Simulation summary

1. Pd3V2S8 (P-3m1): r²SCAN+rVV10 vibrational contribution to the free energy at 50 K 45 meV per atom, vibrational contribution to the free energy at 100 K 41 meV per atom, vibrational contribution to the free energy at 200 K 25 meV per atom, vibrational contribution to the free energy at 298 K 0.0 meV per atom, vibrational contribution to the free energy at 600 K -118 meV per atom, vibrational contribution to the free energy at 1000 K -332 meV per atom
2. LuTiO3Cl (C2/m, no. 12): r²SCAN vibrational contribution to the free energy at 50 K 60 meV per atom, vibrational contribution to the free energy at 100 K 58 meV per atom, vibrational contribution to the free energy at 200 K 47 meV per atom, vibrational contribution to the free energy at 298 K 28 meV per atom, vibrational contribution to the free energy at 600 K -67 meV per atom, vibrational contribution to the free energy at 1000 K -249 meV per atom
3. Cs2Po (Fm-3m, no. 225): r²SCAN+rVV10 vibrational contribution to the free energy at 50 K 4 meV per atom, vibrational contribution to the free energy at 100 K -11 meV per atom, vibrational contribution to the free energy at 200 K -59 meV per atom, vibrational contribution to the free energy at 298 K -118 meV per atom, vibrational contribution to the free energy at 600 K -347 meV per atom, vibrational contribution to the free energy at 1000 K -711 meV per atom
4. CaSc2O4 (Pnma, no. 62): r²SCAN vibrational contribution to the free energy at 50 K 65 meV per atom, vibrational contribution to the free energy at 100 K 64 meV per atom, vibrational contribution to the free energy at 200 K 57 meV per atom, vibrational contribution to the free energy at 298 K 43 meV per atom, vibrational contribution to the free energy at 600 K -37 meV per atom, vibrational contribution to the free energy at 1000 K -199 meV per atom
5. NaTbP2S6 (P-1, no. 2): r²SCAN vibrational contribution to the free energy at 50 K 46 meV per atom, vibrational contribution to the free energy at 100 K 43 meV per atom, vibrational contribution to the free energy at 200 K 27 meV per atom, vibrational contribution to the free energy at 298 K 1 meV per atom, vibrational contribution to the free energy at 600 K -116 meV per atom, vibrational contribution to the free energy at 1000 K -329 meV per atom
6. InAsS3 (Pnma, no. 62): r²SCAN+rVV10 vibrational contribution to the free energy at 50 K 35 meV per atom, vibrational contribution to the free energy at 100 K 31 meV per atom, vibrational contribution to the free energy at 200 K 13 meV per atom, vibrational contribution to the free energy at 298 K -16 meV per atom, vibrational contribution to the free energy at 600 K -145 meV per atom, vibrational contribution to the free energy at 1000 K -376 meV per atom
7. CuAuGa2O4 (P-6m2, no. 187): r²SCAN vibrational contribution to the free energy at 50 K 62 meV per atom, vibrational contribution to the free energy at 100 K 60 meV per atom, vibrational contribution to the free energy at 200 K 49 meV per atom, vibrational contribution to the free energy at 298 K 31 meV per atom, vibrational contribution to the free energy at 600 K -63 meV per atom, vibrational contribution to the free energy at 1000 K -242 meV per atom
8. MnInAlSe4 (I-4, no. 82): r²SCAN+rVV10 vibrational contribution to the free energy at 50 K 30 meV per atom, vibrational contribution to the free energy at 100 K 25 meV per atom, vibrational contribution to the free energy at 200 K 3 meV per atom, vibrational contribution to the free energy at 298 K -29 meV per atom, vibrational contribution to the free energy at 600 K -171 meV per atom, vibrational contribution to the free energy at 1000 K -419 meV per atom